DFT results

With HSE06 with spin–orbit coupling, we obtain for Hg0.1875Cd0.8125Se/ZnTe on CdSe(001) a CBO (second layer relative to the first layer) of 1.56 eV, a VBO (first layer relative to the second layer) of -0.647 eV, a calculated energy gap of the first layer of 1.04 eV and a calculated energy gap of the second layer of 1.95 eV.
With HSE06 with spin–orbit coupling, we obtain for GaAs/In0.25Ga0.75As0.75P0.25 on GaAs(001) a CBO (second layer relative to the first layer) of -0.0988 eV, a VBO (first layer relative to the second layer) of 0.0232 eV, a calculated energy gap of the first layer of 1.30 eV and a calculated energy gap of the second layer of 1.23 eV.
With HSE06 with spin–orbit coupling, we obtain for the In0.3125Al0.4375Ga0.25P/GaAs heterojunction on GaAs(001) a CBO (second layer relative to the first layer) of -0.076 eV, a VBO (first layer relative to the second layer) of -0.678 eV, a calculated energy gap of the first layer of 2.058 eV and a calculated energy gap of the second layer of 1.304 eV.
With HSE06 with spin–orbit coupling, we obtain for Al0.6875Ga0.3125P/Al0.1875Ga0.8125P on GaP(001) a CBO (second layer relative to the first layer) of 0.322 eV, a VBO (first layer relative to the second layer) of -0.292 eV, a calculated energy gap of the first layer of 2.203 eV and a calculated energy gap of the second layer of 2.233 eV.
Calculations on the Sr0.5Pb0.5Zr0.75Ti0.25O3/KNbO3 heterojunction on KTa0.75Nb0.25O3(001) with a dielectric-dependent hybrid with spin–orbit coupling (remark: this method failed a lab check: barrier for electrons) yield a CBO (second layer relative to the first layer) of -1.570 eV.
With HSE06 with spin–orbit coupling, we obtain for In0.5Ga0.5As0.4375Sb0.5625/GaSb on GaSb(001) a CBO (second layer relative to the first layer) of 0.471 eV, a VBO (first layer relative to the second layer) of -0.187 eV, a calculated energy gap of the first layer of 0.305 eV and a calculated energy gap of the second layer of 0.589 eV.
With HSE06 with spin–orbit coupling, we obtain for In0.6875Ga0.3125As/In0.1875Al0.8125As0.5625Sb0.4375 on InP(001) a CBO (second layer relative to the first layer) of 1.07 eV, a VBO (first layer relative to the second layer) of 0.00363 eV, a calculated energy gap of the first layer of 0.477 eV and a calculated energy gap of the second layer of 1.55 eV.
With HSE06 with spin–orbit coupling, we obtain for Zn0.1875Mg0.8125S/MgS on ZnSe(001) a CBO (second layer relative to the first layer) of 0.139 eV, a VBO (first layer relative to the second layer) of 0.236 eV, a calculated energy gap of the first layer of 4.164 eV and a calculated energy gap of the second layer of 4.539 eV.